{"compound": "Hf4BN3", "space_group": "Pm-3m", "method": "r²SCAN", "shear modulus [GPa]": 178, "Young's modulus [GPa]": 433}
{"compound": "cubic VRh₃", "space_group": "Pm-3m", "method": "r²SCAN", "lowest optical phonon at the zone centre (negative if imaginary) [cm⁻¹]": 129.1}
{"compound": "rhombohedral Na₂ReCl₆", "space_group": "R-3", "method": "r2SCAN+rVV10", "mean Bader charge (Na) [e]": 0.88, "mean Bader charge (Re) [e]": 1.83, "mean Bader charge (Cl) [e]": -0.60}
{"compound": "monoclinic K₂CdBr₂Cl₂", "space_group": "C2/m", "system": "biaxially strained by -2.25% in the (001) plane", "method": "PBEsol", "energy relative to the unstrained cell [meV/atom]": 2.206, "mean in-plane stress, positive in tension [GPa]": -0.536}
{"compound": "monoclinic C₁₄H₁₆CdN₂O₆", "space_group": "P2₁/c", "method": "r2SCAN+rVV10", "electrons per atom (filled shells, N 2p)": 3.5, "band centre from the valence band top (filled shells, N 2p) [eV]": -3.98, "electrons per atom (filled shells, H 1s)": 0.6, "band centre from the valence band top (filled shells, H 1s) [eV]": -5.72, "electrons per atom (filled shells, Cd 4d)": 10, "band centre from the valence band top (filled shells, Cd 4d) [eV]": -5.95}
{"compound": "hexagonal Zr₃Co₂RuGa₃", "space_group": "P-62m", "method": "r²SCAN", "reflectance (450 nm) [%]": 51, "reflectance (550 nm) [%]": 52, "reflectance (633 nm) [%]": 52, "reflectance (650 nm) [%]": 52}
{"compound": "KC8", "space_group": "Fddd", "method": "r²SCAN", "elastic constant (C44) [GPa]": 5.7, "elastic constant (C55) [GPa]": 4.9, "elastic constant (C66) [GPa]": 288}
{"compound": "monoclinic PtSeO₃", "space_group": "P2₁/m", "method": "r2SCAN+rVV10", "electron mass within layers [m_e]": 1.5, "electron density of states mass [m_e]": 5.0, "effective density of conduction states at 300 K [per cm³]": 2.8e+20, "distance to the next conduction band [eV]": 0.00, "hole mass [m_e]": 2.2, "hole mass within layers [m_e]": 1.9}
{"compound": "beta-tin(II) sulfide", "space_group": "Cmcm", "system": "substitutional Sb on the Sn site (Sb(Sn))", "method": "HSE06", "remark": "By its imaginary polar vibration the perfect crystal would distort at 0 K, and these numbers are for the undistorted form", "transition level above valence band (+1/0) [eV]": 0.56, "transition level below conduction band (+1/0) [eV]": 0.00}
{"compound": "monoclinic BaSb₂Se₄", "space_group": "P2₁/c", "system": "Se vacancy (V(Se)), site multiplicity 4, Wyckoff letter e, coordinates 0.23 0.16 0.57", "method": "r2SCAN+rVV10 with HSE06 band edges", "remark": "further charges may be stable", "zero phonon line (electron capture at charge +1) [eV]": 0.99, "relaxation energy (electron capture at charge +1) [eV]": 0.47, "mean phonon energy (electron capture at charge +1) [meV]": 12, "lower bound on the Huang Rhys factor (electron capture at charge +1)": 39.7, "classical barrier to nonradiative capture (electron capture at charge +1) [eV]": 0.14, "emission peak if radiative (electron capture at charge +1) [eV]": 0.52}
{"compound": "orthorhombic Cs₂Ag₂TiS₄", "space_group": "C222", "method": "HSE06", "calculated smallest direct gap [eV]": 3.118, "hole mass (harmonic mean over directions) [m_e]": 0.809, "shear modulus (Hill average) [GPa]": 11.40, "Young's modulus (Hill average) [GPa]": 29.26, "Poisson's ratio (Hill average)": 0.283, "longitudinal speed of sound in a polycrystal [km/s]": 2.996}
{"compound": "Ti6In2Ge", "space_group": "P-62m", "method": "r²SCAN", "resistivity times mean free path along worst axis [×10⁻¹⁶ Ω m²]": 41.5}